Simulation summary

When Sc2InGa3N6 (Pm) is calculated with r2SCAN, the unit cell volume is 127.3 Å³, the number of formula units Z is 1 and the volume per atom is 10.61 Å³.
We ran r2SCAN+SOC on LaZrZn2Sb2 (P-3m1) and found that its unit cell volume is 140.9 Å³ and its number of formula units Z is 1.
When PbVO2(SeO3)F (Pbca) is calculated with optB86b-vdW, the unit cell volume is 1038 Å³, the number of atoms in the cell is 72 and the volume per atom is 14.42 Å³.
When HfSe2I2 (C2/m) is calculated with r2SCAN+rVV10, the unit cell volume (Z = 4) is 645.4 Å³ and the volume per atom is 32.27 Å³.
When Zn2BeSe2Br2 (P-4m2) is calculated with HSE06, the unit cell volume (Z = 4) is 674.8 Å³.
We ran r2SCAN-L on InYO2 (R-3m) and found that its unit cell volume (hexagonal axes) is 201.8 Å³ and its number of atoms in the cell is 12.
When Sr3SiH2 (Cmcm) is calculated with r2SCAN+rVV10, the unit cell volume is 598.8 Å³, the number of formula units Z is 4 and the volume per atom is 24.95 Å³.
When V4ZnSnC2 (P-6m2) is calculated with HSE06, the unit cell volume is 99.56 Å³, the number of formula units Z is 1 and the volume per atom is 12.45 Å³.
When RhGa3 (P42/mnm) is calculated with vdW-DF3-opt2, the unit cell volume is 281.9 Å³ and the number of formula units Z is 4.
When AgIn (C2/m) is calculated with PBEsol, the unit cell volume (Z = 2) is 80.73 Å³.
We ran HSE06+D3 on Sb2AsSe2 (C2/m) and found that its unit cell volume is 519.5 Å³, its number of formula units Z is 4 and its volume per atom is 25.97 Å³.
We ran PBEsol on SnZn4S5 (Imm2) and found that its unit cell volume (20 atoms) is 425.0 Å³.
We ran r2SCAN on Ag3VCl2F6 (C2/m) and found that its unit cell volume is 400.8 Å³ and its number of formula units Z is 2.
We ran PBEsol on molybdenum (Mo) and found that its unit cell volume is 30.71 Å³ and its number of atoms in the cell is 2.
When PbPuTiO6 (P-31c) is calculated with r2SCAN, the unit cell volume is 266.6 Å³, the number of formula units Z is 2 and the volume per atom is 14.81 Å³.
When rhombohedral ferric sulfate is calculated with r2SCAN+rVV10, the unit cell volume (hexagonal axes, 102 atoms) is 1292 Å³.